Formula	Space group	Theory	Result
Mg2LaAs2	P-3m1	DFT (r2SCAN)	unit cell volume 120.3 Å³; number of formula units Z 1
Ge$_{5}$Se$_{6}$	C2/m	r²SCAN+rVV10	unit-cell volume 490.2 Å³; number of formula units Z 2
GeBi$_{2}$Se$_{2}$Te$_{2}$	I$\bar{4}$m2	PET-OMat-S (machine-learned potential)	unit cell volume (Z = 2) 442.7 Å³
Ru2TiSi	Fm-3m	DFT (r2SCAN)	cell volume V (Z = 4) 211.7 Å³
In$_{10}$SbP$_{3}$As$_{6}$	P1	DFT (PBEsol)	cell volume (20 atoms) 559.0 Å³
cubic perovskite SrZrO$_{3}$	-	DFT (r2SCAN)	volume of the unit cell (Z = 1) 71.49 Å³
MnPd5	P-62m	DFT (r2SCAN)	conventional cell volume (6 atoms) 89.76 Å³
Pd5AlI2	I4/mmm	PBE+D3(BJ)	unit cell volume (Z = 2) 312.0 Å³; volume per atom 19.50 Å³
Th3Te3H3IBr2	Cm	r²SCAN+D3(BJ)	unit cell volume 655.4 Å³; number of formula units Z 2
SrYPd$_{2}$Ga$_{2}$	P$\bar{3}$m1	DFT (r2SCAN)	volume of the conventional unit cell (6 atoms) 133.1 Å³
CuCdGaSe$_{3}$	Cm	r²SCAN+rVV10	unit cell volume 283.7 Å³; number of formula units Z 2
Fe$_{4}$SbAs$_{3}$S$_{4}$	P1	PET-OMat-S (machine-learned potential)	unit-cell volume 180.5 Å³; number of formula units Z 1
MnAs	R$\bar{3}$m	DFT (r2SCAN)	conventional cell volume (hexagonal axes) 318.6 Å³; number of atoms in the cell 18
In$_{2}$CaGe	Fm$\bar{3}$m	vdW-DF-C09	unit cell volume 404.7 Å³; number of formula units Z 4
K$_{2}$TlAlO$_{4}$	I$\bar{4}$	DFT (r2SCAN)	unit cell volume (Z = 2) 263.5 Å³
La$_{3}$Cu$_{4}$In$_{4}$	I$\bar{4}$3m	DFT (PBEsol)	cell volume V 488.2 Å³; number of atoms in the cell 22; volume per atom 22.19 Å³
PbSrSn2O6	P-6m2	SevenNet-l3i5 (machine-learned potential)	conventional cell volume (10 atoms) 157.7 Å³; volume per atom 15.77 Å³
Ta$_{20}$Os$_{7}$Au$_{3}$	Amm2	DFT (r2SCAN)	cell volume V 1015 Å³; number of formula units Z 2
ScPt2Zn2	P4/mmm	optPBE-vdW	volume of the unit cell (Z = 1) 86.85 Å³
K$_{2}$CeW$_{3}$O$_{12}$	R$\bar{3}$m	DFT (r2SCAN)	unit-cell volume (hexagonal axes) 888.8 Å³; number of formula units Z 3
ZrTi$_{3}$O$_{8}$	Immm	GFN1-xTB (tight binding)	cell volume V 234.2 Å³; number of formula units Z 2
Sc$_{2}$PbGe	Pm	r²SCAN+SOC	unit cell volume 88.36 Å³; number of atoms in the cell 4; volume per atom 22.09 Å³
Ca$_{2}$Al$_{2}$Se$_{5}$	P$\bar{3}$m1	r²SCAN+rVV10	volume of the unit cell 231.7 Å³; number of formula units Z 1
umangite (Cu$_{3}$Se$_{2}$)	-	DFT (r2SCAN)	cell volume V 173.4 Å³; number of formula units Z 2